DFT results

r2SCAN+rVV10 with HSE06 band edges predicts that a hexagonal YSi2(10-11) contact to tetragonal Ba2SnO4(001), lattice match 2 (remark: this method failed a lab check: a barrier's change between two metals on one substrate) has an n-SBH of 0.831 eV and a p-SBH of 3.59 eV.

r2SCAN with HSE06 band edges gives a Be contact on Ga2AsSb(001) (remark: this method failed a lab check: a barrier's change between two contacts on one III–V crystal; this method failed a lab check: a barrier's change between two nitrides or other such compounds on Si or Ge) an n-SBH of 0.0393 eV and a p-SBH of 0.372 eV.

r2SCAN with HSE06 band edges gives a Nb4N5 contact on ZnO(0001) (remark: this method failed its lab check) an n-SBH of -0.12 eV and a p-SBH of 2.62 eV.

r2SCAN+rVV10 with HSE06 band edges gives a tetragonal Pd4S(001) contact to orthorhombic RuAl2(101) (remark: this method failed a lab check: a barrier's change between two metals on one substrate) an n-SBH of 0.82 eV and a p-SBH of -0.23 eV.

r2SCAN with HSE06 band edges gives a Zn contact on ZnSe(001) (remark: this method failed a lab check: a barrier's change between two contacts on one III–V crystal; this method failed a lab check: a barrier's change between two nitrides or other such compounds on Si or Ge) an n-SBH of 0.636 eV and a p-SBH of 1.65 eV. When Zn on ZnSe is measured, the Schottky barrier for electrons is 0.85 eV ((001) face, laterally homogeneous contact).

r2SCAN+rVV10 with HSE06 band edges gives the TiN(100)–antimonene monolayer interface (remark: this method failed a lab check: a barrier's change between two contacts, against spectra) an n-SBH of 0.272 eV and a p-SBH of 1.20 eV.

r2SCAN+rVV10 with HSE06 band edges gives a cubic Pt(100) contact to cubic KTaO3(100) (remark: this method failed a lab check: a barrier's change between two metals on one substrate) an n-SBH of 0.317 eV and a p-SBH of 3.11 eV.

r2SCAN+rVV10 with HSE06 band edges predicts that I4/mmm Pt2Si(100) on P4/nmm NdSF(001) (remark: this method failed a lab check: a barrier's change between two metals on one substrate; 4f levels left out) has an n-SBH of -0.09 eV and a p-SBH of 2.14 eV.

r2SCAN with HSE06 band edges gives a Nb5Si3 contact on Si(111), with interfacial H (remark: this method failed its lab check) an n-SBH of 0.33 eV and a p-SBH of 0.78 eV.

r2SCAN+rVV10 with HSE06 band edges gives P4/nmm InBi(001) on F-43m ZnSe(100) (remark: this method failed a lab check: a barrier's change between two metals on one substrate) an n-SBH of 1.62 eV and a p-SBH of 0.72 eV.

r2SCAN+rVV10 with HSE06 band edges predicts that Pd(111) on Sc2Si2O7(111) (thortveitite structure) has an n-SBH of 2.72 eV.

r2SCAN+rVV10 with HSE06 band edges gives I4/mmm SrGa4(101) on R3m MoS2(0001) (remark: this method failed a lab check: a barrier's change between two metals on one substrate) an n-SBH of 0.36 eV and a p-SBH of 1.05 eV.